Computed values

Ga2AlP3 (I-4m2) by GGA-PBEsol -> unit cell volume (Z = 2) 242.8 Å³
BaSrAuN (No. 63) by r²SCAN -> volume of the unit cell (Z = 4) 407.8 Å³, volume per atom 25.49 Å³
ZrTa₂O₆ (No. 14) by r²SCAN -> unit cell volume 217.8 Å³, number of atoms in the cell 18
Ni₃Sn₂Bi₂ (No. 8) by LDA -> volume of the unit cell (Z = 2) 257.9 Å³
Ni5Si2Te8 (R-3m) by r²SCAN+rVV10 -> unit cell volume (hexagonal axes) 936.9 Å³, number of formula units Z 3
ordered In₀.₅Ga₀.₅BN₂ (No. 1) by r²SCAN -> unit cell volume 221.9 Å³, number of atoms in the cell 24
PtCoO₂ delafossite by MACE-MPA-0 (machine-learned potential) -> unit-cell volume (hexagonal axes, Z = 3) 130.4 Å³, volume per atom 10.87 Å³
fluorite zirconium oxide by r²SCAN+rVV10 -> cell volume (12 atoms) 131.2 Å³, volume per atom 10.93 Å³